DFT results

Formula; Symmetry; Functional; avg. Bader charge (Tl) [e]; avg. Bader charge (Pu) [e]; avg. Bader charge (Se) [e]
TlPuSe4; P4/nbm; r2SCAN+rVV10; 0.58; 1.70; -0.57